orthorhombic Cd2HgS2Te [No. 44] ((010) biaxial strain, ε = +3%) was studied in Stillinger-Weber (force field), where its lowest Γ-point phonon frequency excluding acoustic modes (imaginary reported as negative) equals 67.59 cm-1.

Within GFN1-xTB (tight binding), orthorhombic B4P3Sb [No. 38] is found to have a lowest Γ-point phonon frequency excluding acoustic modes (imaginary reported as negative) of 108.2 cm-1.